{"compound": "PdHfF6", "space_group": "P-31c", "method": "r2SCAN", "energy separation to the next valence band of the same spin [eV]": 0.00}
{"compound": "Cs3Ba2PaS6", "space_group": "C2/m", "method": "r2SCAN+rVV10", "electron effective mass mn* (density of states) [m₀]": 17, "Nc at 300 K [cm⁻³]": 1.8e+21, "energy separation between the two lowest conduction bands [eV]": 0.16, "effective mass of a hole (m*h) [m₀]": 2.9, "valence band DOS mass [m₀]": 8.1, "VB effective density of states at 300 K [cm⁻³]": 5.8e+20}
{"compound": "Ba2LuO4", "space_group": "I4/mmm", "method": "r2SCAN", "shear modulus of elasticity [GPa]": 46.7, "E [GPa]": 121, "Poisson's ratio": 0.29, "mass per unit volume [g/cm³]": 6.96, "bulk modulus of elasticity [GPa]": 96.8, "AU": 0.17}
{"compound": "LaPtGa4", "space_group": "Cmcm", "method": "r2SCAN", "spectral reflectance R(λ) at 450 nm [%]": 59, "spectral reflectance R(λ) at 550 nm [%]": 62, "spectral reflectance R(λ) at 633 nm [%]": 64, "spectral reflectance R(λ) at 650 nm [%]": 64}
{"compound": "Cu5S4", "space_group": "I-42m", "method": "r2SCAN", "interband contribution to ε2 at 3 eV": 2.4, "interband contribution to ε2 at 5 eV": 4.5}
{"compound": "LaAgTe", "space_group": "P4/nmm", "method": "r2SCAN+SOC", "N(E) within ~0.2 eV of EF [states/eV per atom]": 0.224}
{"compound": "Sn4CGe3", "space_group": "P-4m2", "method": "HSE12", "atomic volume [Å³ per atom]": 25}
{"compound": "Ag2HfTe3", "space_group": "C2/m", "method": "r2SCAN+rVV10 shifted to the HSE06 gap", "calculated E_onset − Eg [eV]": 0.24, "energy at which direct absorption first reaches 10 per micrometre [eV]": 1.71, "direct optical absorption coefficient α at λ = 589 nm [per μm]": 19, "ideal solar cell efficiency for a 0.5 μm thick absorber with direct absorption only [%]": 26.0}
{"compound": "Pd (001) deposited on olivine-structured BeAl2O4 (101)", "method": "r2SCAN+rVV10 with HSE06 band edges", "electron barrier height [eV]": 5.23}
{"compound": "Mn3Co", "space_group": "Cmcm", "method": "r2SCAN", "formation energy from the elements [eV per atom]": -0.1}
{"compound": "IGZO (InGaZnO4)", "space_group": "P2/m", "system": "Al-Al pair (Al_{Zn}–Al_{Zn}), an ordered alloy", "method": "r2SCAN", "relative energy of the most stable configuration found at 4.61 Å separation (q = +2, closest pair set to zero) [eV]": -0.06, "relative energy of the most stable configuration found at 4.68 Å separation (q = +2, closest pair set to zero) [eV]": 0.04}
{"compound": "MgCdO2", "space_group": "Cm", "method": "r2SCAN", "frequency of the most intense Raman mode [cm^-1]": 125, "area fraction of the most intense Raman line in per cent": 21, "scattering efficiency of the most intense Raman band [×10⁻⁹ per cm per sr]": 42, "total Raman scattering efficiency [×10⁻⁹ per cm per sr]": 200, "average electronic dielectric constant": 3.92}
{"compound": "Pr2Co6Al19", "space_group": "C2/m", "method": "r2SCAN", "electron occupation of the 5d subshell per praseodymium atom": 2.7, "praseodymium 5d band centre (filled states only, Fermi level at zero) [eV]": -2.63, "electron occupation of the 3d subshell per cobalt atom": 8.1, "cobalt 3d band centre (filled states only, Fermi level at zero) [eV]": -2.03, "electron occupation of the 3p subshell per aluminum atom": 2.1, "aluminum 3p band centre (filled states only, Fermi level at zero) [eV]": -3.87}
{"compound": "C16H20N2O6", "space_group": "P-1", "method": "r2SCAN+rVV10", "formation energy from the elements [eV per atom]": -0.3}
{"compound": "MgRh2S4", "space_group": "Fd-3m", "method": "vdW-DF2", "lowest zone-center optical phonon frequency (negative if imaginary) [cm^-1]": 118.2}
{"compound": "YZnPS", "system": "ultrathin sheet", "method": "HISS", "calculated largest gap near EF [eV]": 2.195, "calculated HOMO-LUMO energy gap ΔEHL [eV]": 2.195}
{"compound": "NiGa2O4", "space_group": "P4122", "method": "r2SCAN+U", "distance to the convex hull [meV atom⁻¹]": 0.0, "mass per unit volume [g/cm³]": 6.16}
{"compound": "Na2Se2", "space_group": "P63/mmc", "method": "r2SCAN+rVV10", "in-plane electron effective mass m*ab [m₀]": 0.43, "electron effective mass along the c axis [m₀]": 0.29}
{"compound": "gamma-yttrium pyrosilicate", "space_group": "P21/c", "system": "Si-site vacancy (V_{Si}), in the growth that favours it most", "method": "r2SCAN with HSE06 band edges", "midgap formation energy [eV]": 4.96}
{"compound": "B2 LiTl", "method": "r2SCAN", "shear modulus of elasticity [GPa]": 17.6, "E [GPa]": 44.7, "Poisson's ratio": 0.27, "mass per unit volume [g/cm³]": 8.57, "bulk modulus of elasticity [GPa]": 32.2, "AU": 1.4}
{"compound": "Ag5PTe2S4", "space_group": "Amm2", "system": "mobile electrons", "method": "r2SCAN+SOC", "remark": "The undoped crystal's own electrons and holes change the coefficient by 10 μV/K or more up to 10²⁰ per cm³ at 300 K, up to 10²⁰ at 600 K and up to 10²⁰ at 900 K, and the second set's often at heavier doping and lower temperature too. Those values hang on the overlap, and on giving electrons and holes the same relaxation time. r2SCAN can close a real gap. HSE06 gives these bands a gap of 0.16 eV", "highest power factor normalised by the relaxation time at 300 K [×10¹⁰ W/(m K² s)]": 30, "highest power factor normalised by the relaxation time at 600 K [×10¹⁰ W/(m K² s)]": 38, "highest power factor normalised by the relaxation time at 900 K [×10¹⁰ W/(m K² s)]": 28}
{"compound": "gallium vanadate (GaVO4)", "space_group": "I41/a", "method": "HISS", "atomic volume [Å³ per atom]": 13}
{"compound": "Ba6RhF", "space_group": "C2/m", "method": "r2SCAN+rVV10", "orbital-resolved DOS at EF for Ba 5d (eV⁻¹ per Ba atom)": 0.70, "orbital-resolved DOS at EF for Rh 4d (eV⁻¹ per Rh atom)": 0.058, "orbital-resolved DOS at EF for F 2p (eV⁻¹ per F atom)": 0.026}
{"compound": "Pm-3m SrHg(111) on Cm ScAl3N4(010) [wurtzite (11-20)]", "method": "r2SCAN+rVV10", "remark": "this method failed a lab check: work of separation", "work of separation [J m-2]": 1.16}